Crystal; Space group; Functional; Result
Y₃Mg₃PtAl₂; P6̄2m, no. 189; r²SCAN; "yttrium electric field gradient (Vzz) -3.64 ×10²¹ V/m²; asymmetry parameter of the electric field gradient at Y 0.35; magnesium electric field gradient (Vzz) 0.36 ×10²¹ V/m²; asymmetry parameter of the electric field gradient at Mg 0.24; magnitude of the Mg quadrupole coupling constant 1.76 MHz; highest pure quadrupole resonance frequency of magnesium 0.521 MHz"
Sr4InAl3; Pmm2; r²SCAN; "indium electric field gradient (Vzz) -6.30 ×10²¹ V/m²; asymmetry parameter of the electric field gradient at In 0.98; magnitude of the In quadrupole coupling constant 118 MHz; highest pure quadrupole resonance frequency of indium 18.0 MHz"
Sc₁₂MoC₇; R3̄, no. 148; r²SCAN; "molybdenum electric field gradient (Vzz) -2.90 ×10²¹ V/m²; asymmetry parameter of the electric field gradient at Mo 0.00; magnitude of the Mo quadrupole coupling constant 1.54 MHz; highest pure quadrupole resonance frequency of molybdenum 0.462 MHz"
AgGaAl₅; P4/mmm, no. 123; r²SCAN; "silver electric field gradient (Vzz) -6.16 ×10²¹ V/m²; asymmetry parameter of the electric field gradient at Ag 0.00; gallium electric field gradient (Vzz) 0.40 ×10²¹ V/m²; asymmetry parameter of the electric field gradient at Ga 0.00; magnitude of the Ga quadrupole coupling constant 1.67 MHz; highest pure quadrupole resonance frequency of gallium 0.836 MHz"
1T-PdSe2; P-3m1; r2SCAN+rVV10; "selenium electric field gradient (Vzz) 4.55 ×10²¹ V/m²; asymmetry parameter of the electric field gradient at Se 0.00"
C6H10MnN8O; P-1; r2SCAN+rVV10; "oxygen electric field gradient (Vzz) -13.2 ×10²¹ V/m²; asymmetry parameter of the electric field gradient at O 0.71; magnitude of the O quadrupole coupling constant 8.20 MHz; highest pure quadrupole resonance frequency of oxygen 2.28 MHz"
PdAlPaO6; P312; r²SCAN; "oxygen electric field gradient (Vzz) 10.5 ×10²¹ V/m²; asymmetry parameter of the electric field gradient at O 0.55; magnitude of the O quadrupole coupling constant 6.49 MHz; highest pure quadrupole resonance frequency of oxygen 1.85 MHz"
CuMg₃₀MnO₃₂; P4/mmm, no. 123; r2SCAN+U; "copper electric field gradient (Vzz) -23.6 ×10²¹ V/m²; asymmetry parameter of the electric field gradient at Cu 0.00; magnitude of the Cu quadrupole coupling constant 126 MHz; highest pure quadrupole resonance frequency of copper 62.9 MHz; manganese electric field gradient (Vzz) -0.103 ×10²¹ V/m²; asymmetry parameter of the electric field gradient at Mn 0.00"
Sc8Ge3PSe4; R-3m; r²SCAN; "germanium electric field gradient (Vzz) 0.56 ×10²¹ V/m²; asymmetry parameter of the electric field gradient at Ge 0.60; magnitude of the Ge quadrupole coupling constant 2.66 MHz; highest pure quadrupole resonance frequency of germanium 0.431 MHz; phosphorus electric field gradient (Vzz) 0.27 ×10²¹ V/m²; asymmetry parameter of the electric field gradient at P 0.00"
thallous hexafluorophosphate (TlPF₆); R3̄, no. 148; r²SCAN; "thallium electric field gradient (Vzz) -0.42 ×10²¹ V/m²; asymmetry parameter of the electric field gradient at Tl 0.00; phosphorus electric field gradient (Vzz) -0.068 ×10²¹ V/m²; asymmetry parameter of the electric field gradient at P 0.00; fluorine electric field gradient (Vzz) 19.3 ×10²¹ V/m²; asymmetry parameter of the electric field gradient at F 0.08"
Ni₂PdZn₄; I4/mmm, no. 139; r²SCAN; "nickel electric field gradient (Vzz) -1.25 ×10²¹ V/m²; asymmetry parameter of the electric field gradient at Ni 0.28; magnitude of the Ni quadrupole coupling constant 4.88 MHz; highest pure quadrupole resonance frequency of nickel 2.47 MHz; palladium electric field gradient (Vzz) 7.53 ×10²¹ V/m²; asymmetry parameter of the electric field gradient at Pd 0.00"
Ta₃CSe₃; R3̄, no. 148; r2SCAN+rVV10; "selenium electric field gradient (Vzz) -4.66 ×10²¹ V/m²; asymmetry parameter of the electric field gradient at Se 0.09"
La₃Cu₂Ag; P4/mmm, no. 123; r²SCAN; "copper electric field gradient (Vzz) 0.15 ×10²¹ V/m²; asymmetry parameter of the electric field gradient at Cu 0.00; magnitude of the Cu quadrupole coupling constant 0.818 MHz; highest pure quadrupole resonance frequency of copper 0.409 MHz; silver electric field gradient (Vzz) -0.57 ×10²¹ V/m²; asymmetry parameter of the electric field gradient at Ag 0.00"
K₂CaHgF₆; P2₁/c, no. 14; r²SCAN; "potassium electric field gradient (Vzz) -1.19 ×10²¹ V/m²; asymmetry parameter of the electric field gradient at K 0.23; magnitude of the K quadrupole coupling constant 1.73 MHz; highest pure quadrupole resonance frequency of potassium 0.874 MHz; calcium electric field gradient (Vzz) 0.40 ×10²¹ V/m²; asymmetry parameter of the electric field gradient at Ca 0.69"
Pd₂In₂Bi; P4/mbm, no. 127; r²SCAN; "palladium electric field gradient (Vzz) -3.73 ×10²¹ V/m²; asymmetry parameter of the electric field gradient at Pd 0.22; magnitude of the Pd quadrupole coupling constant 59.5 MHz; highest pure quadrupole resonance frequency of palladium 17.7 MHz; indium electric field gradient (Vzz) -9.59 ×10²¹ V/m²; asymmetry parameter of the electric field gradient at In 0.92"
Hf3Ga; Pm-3m; r²SCAN; "hafnium electric field gradient (Vzz) -11.5 ×10²¹ V/m²; asymmetry parameter of the electric field gradient at Hf 0.00; magnitude of the Hf quadrupole coupling constant 935 MHz; highest pure quadrupole resonance frequency of hafnium 200 MHz; gallium electric field gradient (Vzz) 0.00 ×10²¹ V/m²"